First-principles data

We ran DFT-PBEsol on a (100) slab of ZnB2Se4 in I-4, #82 and found that its surface energy is 0.58 J m-2.
When n-type conduction in RbLi(NH2)2 in Pnma, #62 is calculated with HSE06 + SOC, the thermopower S with 1e+18 carriers/cm³ at 600 K is -489 μV/K, the thermopower S with 1e+19 carriers/cm³ at 600 K is -294 μV/K and the thermopower S with 1e+20 carriers/cm³ at 600 K is -123 μV/K.